Computed values

Formula & Symmetry & Functional & Volume of the unit cell (Z = 2) [Å³] \\
\hline
In$_2$MnF$_4$ & I4/mmm, tetragonal & r²SCAN & 241.2 \\